DFT results

Q: What does DFT (r2SCAN) give for LiLaTh2N4 in Cmcm?
A: The volume is 16.1 Å³ per atom.